{"compound": "MgV3(SO4)6", "space_group": "P1", "method": "r²SCAN+U", "unit cell volume [Å³]": 436.9, "number of atoms in the cell": 34, "volume per atom [Å³]": 12.85}
{"compound": "MgY4Zn2Al", "space_group": "R-3m", "method": "r²SCAN+D3(BJ)", "unit cell volume (hexagonal axes, 24 atoms) [Å³]": 568.0}
{"compound": "Mg3ZnO4", "space_group": "I4/mmm", "method": "MACE-MPA-0 (machine-learned potential)", "unit cell volume [Å³]": 156.3, "number of formula units Z": 2}
{"compound": "La2YBiTe2", "space_group": "C2", "method": "DFT-r2SCAN", "unit cell volume (Z = 2) [Å³]": 401.7}